Computed values

orthorhombic Cd1 Ge1 Li2 S4 (space group Pmn21, #31) by DFT-r2SCAN -> % change in a per 1% change in cell volume 0.23, Δb/b (%) per 1% ΔV/V 0.46, percentage lattice strain Δc/c at 1% volume dilatation 0.31
ErB2C2 (space group P4/mbm) by DFT-r2SCAN -> % change in a per 1% change in cell volume 0.19, percentage lattice strain Δc/c at 1% volume dilatation 0.62
Hf3Ge2 (space group P4/mbm) by DFT-r2SCAN -> % change in a per 1% change in cell volume 0.30, percentage lattice strain Δc/c at 1% volume dilatation 0.40
Sr3Hf2O7 (space group Ccce) by DFT-r2SCAN -> % change in a per 1% change in cell volume 0.38, Δb/b (%) per 1% ΔV/V 0.23, percentage lattice strain Δc/c at 1% volume dilatation 0.39